When Ag5ZrY4 (space group #123) is calculated with r2SCAN, the plasma energy ħω_p is 4.26 eV, the square root of the mean-square Fermi velocity is 5.38 ×10⁵ m/s, the product of resistivity and mean free path is 15.2 ×10⁻¹⁶ Ω m², the smallest intraband plasma frequency is 3.45 eV, the largest principal value of ωp is 4.61 eV and the ρλ product along the best axis is 13.1 ×10⁻¹⁶ Ω m².

When CoMnP2O8 (space group #11) is calculated with r²SCAN+U, the one-dimensional rms displacement of Co atoms at 298 K is 0.073 Å, the one-dimensional rms displacement of Mn atoms at 298 K is 0.073 Å, the one-dimensional rms displacement of P atoms at 298 K is 0.069 Å and the one-dimensional rms displacement of O atoms at 298 K is 0.087 Å.

When ZnRh5Sc2Ge2 (space group #127) is calculated with r2SCAN, the width of the energy range where the principal components of Re ε differ in sign is 0.00 eV and the average imaginary part of the interband relative permittivity (800–2500 nm) is 44.

When VBiCaO5 (space group #14) is calculated with r2SCAN, the conduction-band density-of-states effective mass is 10 m0, the electron effective density of states (Nc) at 300 K is 7.9e+20 cm⁻³, the splitting between the lowest and second-lowest conduction bands is 0.00 eV, the hole eff. mass is 3.2 m0, the hole density-of-states effective mass is 5.6 m0 and the NV (300 K) is 3.3e+20 cm⁻³.

When HfZrGe4 (space group Amm2) (1 + 1 superlattice) is calculated with MS2 (remark: doubtful: it includes the strain energy of another functional's geometry), the enthalpy of formation is -0.6 eV per atom.

When HfTeS (space group #12) is calculated with r²SCAN+rVV10, the Hf 5d electron count per atom (filled states) is 2.7, the Te 5s electron count per atom (filled states) is 1.8, the band center ε_5s − EF of occupied Te states is -11.22 eV, the Te 5p electron count per atom (filled states) is 4.3, the band center ε_5p − EF of occupied Te states is -2.69 eV and the S 3p electron count per atom (filled states) is 4.6.

When HfCa2O4 (space group #55) (absolute temperature 600 K) is calculated with r2SCAN, the frequency at which the normalised accumulated lattice thermal conductivity for 100 nm crystallites reaches 50% is 105 cm⁻¹ and the frequency at which the normalised accumulated lattice thermal conductivity for 100 nm crystallites reaches 90% is 308 cm⁻¹.

We ran vdW-DF2 on NiPdCo5Fe7 (space group #99) and found that its density of states N(E) averaged over approximately EF ± 0.4 eV is 0.872 states/eV per atom, its spin polarization P close to the Fermi level is -66.41 % and its maximum spin magnetic moment on a single atom is 2.794 Bohr magnetons.

We ran r²SCAN+U+rVV10 on VCdRbBr6 (space group #5) and found that its electric field gradient Vzz at Rb is -2.20 ×10²¹ V/m², its Rb quadrupolar asymmetry parameter ηQ is 0.07, its size of the Rb NMR quadrupolar coupling CQ is 7.11 MHz, its position of the highest-frequency peak in the rubidium NQR spectrum is 3.56 MHz, its electric field gradient Vzz at Cd is 1.41 ×10²¹ V/m² and its Cd quadrupolar asymmetry parameter ηQ is 0.77.

We ran r2SCAN on FeRh3Zn2 (space group P4/mmm) and found that its enthalpy of formation is -0.4 eV per atom.

We ran PBEsol on SnMg3Ag2Zr2 (space group #69) and found that its volume is 20 Å³ per atom.

When MnSrP2O7 (space group #14) (absolute temperature 300 K) is calculated with r²SCAN+U, the percentage ratio of third-order to harmonic forces under classical thermal sampling is 13, the four-phonon scattering as a percentage of all scattering of heat-carrying phonons is 10 and the percentage of κ_lat carried by phonon coherences is 20.